r2SCAN+rVV10 predicts that Sr2CaPbS4 (P2/m) has a formation energy of -2.02 eV/atom.
r2SCAN gives La2In5Sn (Pbam) a formation energy of -0.60 eV/atom.
r2SCAN predicts that Na3Li(SO4)2·6H2O (R3c) has a formation energy of -1.46 eV/atom.
HSE06 gives Cd2Zn2Se3Te (C2) (remark: doubtful: it includes the strain energy of another functional's geometry) a formation energy of -0.74 eV/atom.
vdW-DF3-opt1 gives TaW3 (P4/nmm) a formation energy of -0.10 eV/atom.
r2SCAN predicts that BiCl3 (Pnma) (NSP calculation) has a formation energy of -1.14 eV/atom. When BiCl3 (phase not stated) is measured, the formation enthalpy is -379.1 kJ/mol (298 K).
r2SCAN+U+rVV10 gives TlCaVCl6 (P312) a formation energy of -1.81 eV/atom.
r2SCAN+rVV10 gives C8H8CoN4O2S2 (P21/c) a formation energy of -0.06 eV/atom.
r2SCAN+rVV10 gives Pb2PdMoO6 (P21/m) a formation energy of -1.47 eV/atom.
r2SCAN+rVV10 predicts that NH4AsO2 (P21/c) has a formation energy of -0.83 eV/atom.
r2SCAN+rVV10 gives Cs3Ag2PdBr9 (P-3m1) a formation energy of -1.13 eV/atom.
r2SCAN gives TaW7 (P4/mmm) a formation energy of -0.06 eV/atom.
SevenNet-l3i5+D3(BJ) (machine-learned potential) predicts that InRhO3 perovskite has a formation energy of -1.12 eV/atom.
r2SCAN gives Sr2CuNSe (P4/mmm) a formation energy of -1.18 eV/atom.
r2SCAN gives antiperovskite Ca3SnO a formation energy of -1.81 eV/atom.
r2SCAN predicts that Ba2CuAl7 (P-4m2) has a formation energy of -0.24 eV/atom.
r2SCAN predicts that Sc5Pd2Ga5 (Immm) has a formation energy of -0.75 eV/atom.
r2SCAN predicts that Zn3O(SO4)2 (Cmcm) has a formation energy of -1.57 eV/atom. In experiments on Zn3O(SO4)2 (phase not stated), the formation enthalpy is -2320.4 kJ/mol, or -1.7178 eV/atom (298 K).
r2SCAN+rVV10 gives Ti2SbSe2 (R-3m) a formation energy of -0.94 eV/atom.
RPA@PBEsol predicts that LiTiSe2 (R-3m) (remark: doubtful: it includes the strain energy of another functional's geometry) has a formation energy of -1.35 eV/atom.
HSE06 gives TiTaAl4 (Cmcm) (remark: doubtful: it includes the strain energy of another functional's geometry) a formation energy of -0.40 eV/atom.
r2SCAN gives langasite-type Ba3Ga3TaSi2O14 a formation energy of -2.91 eV/atom.
r2SCAN+rVV10 gives Sr2Pd2Sb (C2/c) a formation energy of -0.86 eV/atom.
r2SCAN predicts that MgTi6Pd12 (R-3) has a formation energy of -0.56 eV/atom.
MACE-MPA-0 (machine-learned potential) predicts that YPtNiIn (P63mc) has a formation energy of -0.69 eV/atom.
HSE06 gives kyanite (Al2SiO5) a formation energy of -3.06 eV/atom. In the lab, it shows a formation enthalpy of -2594.3 kJ/mol (kyanite, 298 K).
r2SCAN+rVV10 predicts that delafossite CuTaN2 (R-3m) has a formation energy of -0.74 eV/atom.
r2SCAN gives FeScAlVN4 (Pc) a formation energy of -1.15 eV/atom.
SevenNet-0 (machine-learned potential) predicts that Cs2SeI4 (I4/mmm) has a formation energy of -1.07 eV/atom.
r2SCAN+rVV10 gives TlLaOSe (C2/m) a formation energy of -2.27 eV/atom.
HSE06 gives Nb2TiVS5O3 (Cm) (remark: doubtful: it includes the strain energy of another functional's geometry) a formation energy of -1.67 eV/atom.
PBEsol predicts that Ti3MnFe2N (Fd-3m) has a formation energy of -0.81 eV/atom.